Calculated properties

* MnF2 (P-31m): r2SCAN+U unit cell volume (Z = 3) 116.1 Å³
* SrPbS3 (R3m): PET-MAD-S 1.6 (machine-learned potential) unit cell volume (hexagonal axes) 372.5 Å³, number of atoms in the cell 15
* RuRhAl2 (P4/mmm): BLYP unit-cell volume 56.77 Å³, number of formula units Z 1
* Tl<sub>2</sub>CdSnSe<sub>4</sub> (I-42m, no. 121): r2SCAN cell volume 461.9 Å³, number of formula units Z 2, volume per atom 28.87 Å³
* ordered Al<sub>0.75</sub>Ga<sub>0.25</sub>P<sub>0.75</sub>As<sub>0.25</sub> (Amm2, no. 38): LDA unit cell volume 330.1 Å³, number of atoms in the cell 16
* TbScBr<sub>2</sub>Cl<sub>4</sub> (P4<sub>2</sub>nm, no. 102): r2SCAN+rVV10 cell volume V (Z = 2) 449.1 Å³
* SrCd<sub>2</sub>O<sub>3</sub> (Cmmm, no. 65): PBEsol cell volume V 190.9 Å³, number of formula units Z 2
* CuAu-ordered copper indium disulfide: PBEsol unit cell volume (4 atoms) 83.16 Å³, volume per atom 20.79 Å³